First-principles data

[r²SCAN+rVV10] C10H13NO2S [No. 2]: 11 component of the elastic stiffness tensor in Voigt notation = 13.7 GPa, 12 component of the elastic stiffness tensor in Voigt notation = 5.3 GPa, 13 component of the elastic stiffness tensor in Voigt notation = 8.3 GPa, 22 component of the elastic stiffness tensor in Voigt notation = 20.9 GPa, 23 component of the elastic stiffness tensor in Voigt notation = 8.2 GPa, 33 component of the elastic stiffness tensor in Voigt notation = 16.4 GPa
[r2SCAN] yttrium dicarbide [No. 12]: 11 component of the elastic stiffness tensor in Voigt notation = 221 GPa, 12 component of the elastic stiffness tensor in Voigt notation = 64.0 GPa, 13 component of the elastic stiffness tensor in Voigt notation = 53.6 GPa, 22 component of the elastic stiffness tensor in Voigt notation = 255 GPa, 23 component of the elastic stiffness tensor in Voigt notation = 22.1 GPa, 33 component of the elastic stiffness tensor in Voigt notation = 335 GPa
[r2SCAN] TiPo [P63/mmc]: 11 component of the elastic stiffness tensor in Voigt notation = 70.4 GPa, 12 component of the elastic stiffness tensor in Voigt notation = 27.3 GPa, 13 component of the elastic stiffness tensor in Voigt notation = 49.7 GPa, 33 component of the elastic stiffness tensor in Voigt notation = 91.0 GPa, 44 component of the elastic stiffness tensor in Voigt notation = 54.0 GPa
[r2SCAN] BaNb3O7N [Cm]: 11 component of the elastic stiffness tensor in Voigt notation = 145 GPa, 12 component of the elastic stiffness tensor in Voigt notation = 98.7 GPa, 13 component of the elastic stiffness tensor in Voigt notation = 84.1 GPa, 22 component of the elastic stiffness tensor in Voigt notation = 263 GPa, 23 component of the elastic stiffness tensor in Voigt notation = 96.8 GPa, 33 component of the elastic stiffness tensor in Voigt notation = 160 GPa
[r2SCAN] RhAsS [Pca21]: 11 component of the elastic stiffness tensor in Voigt notation = 337 GPa, 12 component of the elastic stiffness tensor in Voigt notation = 63.3 GPa, 13 component of the elastic stiffness tensor in Voigt notation = 65.3 GPa, 22 component of the elastic stiffness tensor in Voigt notation = 338 GPa, 23 component of the elastic stiffness tensor in Voigt notation = 62.5 GPa, 33 component of the elastic stiffness tensor in Voigt notation = 340 GPa
[r²SCAN+U] bloedite-type Na2Fe(SO4)2·4H2O: 44 component of the elastic stiffness tensor in Voigt notation = 20.8 GPa, 55 component of the elastic stiffness tensor in Voigt notation = 20.6 GPa, 66 component of the elastic stiffness tensor in Voigt notation = 26.6 GPa, 15 component of the elastic stiffness tensor in Voigt notation = -0.6 GPa, 25 component of the elastic stiffness tensor in Voigt notation = -0.2 GPa, 35 component of the elastic stiffness tensor in Voigt notation = 2.1 GPa
[r²SCAN+rVV10] PbC12N4H10Cl2 [No. 2]: 44 component of the elastic stiffness tensor in Voigt notation = 22.9 GPa, 55 component of the elastic stiffness tensor in Voigt notation = 3.7 GPa, 66 component of the elastic stiffness tensor in Voigt notation = 5.3 GPa, 14 component of the elastic stiffness tensor in Voigt notation = 2.1 GPa, 15 component of the elastic stiffness tensor in Voigt notation = -0.6 GPa, 16 component of the elastic stiffness tensor in Voigt notation = 1.2 GPa
[r2SCAN] VCrMn2 [No. 123]: 11 component of the elastic stiffness tensor in Voigt notation = 204 GPa, 12 component of the elastic stiffness tensor in Voigt notation = 39.0 GPa, 13 component of the elastic stiffness tensor in Voigt notation = 41.3 GPa, 33 component of the elastic stiffness tensor in Voigt notation = 209 GPa, 44 component of the elastic stiffness tensor in Voigt notation = 88.1 GPa, 66 component of the elastic stiffness tensor in Voigt notation = 84.5 GPa